First-principles data

compound, symmetry, functional, result
Cl2 K2 Na2 O1, I4/mmm, MACE-MPA-0 (machine-learned potential), unit cell volume (14 atoms) 377.1 Å³
Eu1 Pd2 Si2, P4/nmm, HSE06 hybrid DFT, unit cell volume 180.8 Å³; number of formula units Z 2
Cd1 Hg1 S1 Te3 Zn2, Amm2, HISS, unit cell volume 464.0 Å³; number of atoms in the cell 16
Al4 As1 Ga4 N4 P3, R3m, DFT (PBE), "unit cell volume (hexagonal axes, 48 atoms) 778.3 Å³"
Cs2 O4 U1, I4/mmm, r²SCAN+rVV10, unit cell volume (Z = 2) 283.5 Å³
Na1 O6 Pu1 Sr2, P21/c, r2SCAN meta-GGA, unit cell volume (Z = 2) 293.4 Å³
Au3 Cd1 Ir2 Zr3, Cm, r2SCAN meta-GGA, unit cell volume (18 atoms) 331.4 Å³
Al4 Cr5 Si1, P4/mmm, SevenNet-0 (machine-learned potential), unit cell volume (Z = 1) 128.8 Å³